r²SCAN+rVV10 predicts that La3NTe (Cmcm, no. 63) has a unit cell volume (Z = 4) of 558.2 Å³.
SevenNet-l3i5 (machine-learned potential) gives tetragonal diplatinum silicide (remark: doubtful) a unit cell volume (6 atoms) of 94.65 Å³ and a volume per atom of 15.78 Å³.
DFT-r2SCAN predicts that CuNbSe3 (R-3) has a unit cell volume (hexagonal axes, Z = 6) of 622.9 Å³.
DFT-PBEsol predicts that Ni4Al (I4/m, no. 87) has a unit cell volume of 108.5 Å³ and a number of formula units Z of 2.